Calculated properties

triclinic Na4P4O12·4H2O was studied in r²SCAN, where its pressure coefficient of the band gap dE_g/dP equals 124 meV/GPa, its computed derivative of the band gap with respect to ln V equals -3.55 eV, its computed direct-gap volume deformation potential a_V equals -3.88 eV and its bulk modulus B equals 28.6 GPa.

Within r2SCAN+rVV10, Ca3GaAs3 (P63/m) is found to have a pressure coefficient of the band gap dE_g/dP of -35.7 meV/GPa, a computed derivative of the band gap with respect to ln V of 1.53 eV, a computed direct-gap volume deformation potential a_V of 0.38 eV and a bulk modulus B of 43.0 GPa.

FNTh (R-3m) was studied in r²SCAN, where its pressure coefficient of the band gap dE_g/dP equals -0.8 meV/GPa, its computed derivative of the band gap with respect to ln V equals 0.11 eV, its computed direct-gap volume deformation potential a_V equals 0.11 eV and its bulk modulus B equals 146 GPa.

Within r2SCAN+rVV10, C27H20Br2O3 (P1) is found to have a pressure coefficient of the band gap dE_g/dP of -44.7 meV/GPa, a computed derivative of the band gap with respect to ln V of 0.54 eV, a computed direct-gap volume deformation potential a_V of 0.54 eV and a bulk modulus B of 12.0 GPa.

Within r²SCAN, O7SbY3 (P-1) is found to have a pressure coefficient of the band gap dE_g/dP of 31.0 meV/GPa, a computed derivative of the band gap with respect to ln V of -4.97 eV, a computed direct-gap volume deformation potential a_V of -5.06 eV and a bulk modulus B of 160 GPa.

CsDySe3Zn (Cmcm) was studied in r2SCAN+rVV10 (remark: 4f levels left out), where its pressure coefficient of the band gap dE_g/dP equals -71.8 meV/GPa, its computed derivative of the band gap with respect to ln V equals 2.02 eV, its computed direct-gap volume deformation potential a_V equals 0.27 eV and its bulk modulus B equals 28.2 GPa.

Ba4Te3Se (Cmmm) was studied in r2SCAN+rVV10, where its pressure coefficient of the band gap dE_g/dP equals -55.8 meV/GPa, its computed derivative of the band gap with respect to ln V equals 1.90 eV, its computed direct-gap volume deformation potential a_V equals 1.90 eV and its bulk modulus B equals 34.1 GPa.

Cs4GeS6Si (Cm) was studied in r2SCAN+rVV10, where its pressure coefficient of the band gap dE_g/dP equals 32.1 meV/GPa, its computed derivative of the band gap with respect to ln V equals -0.59 eV, its computed direct-gap volume deformation potential a_V equals -0.95 eV and its bulk modulus B equals 18.3 GPa.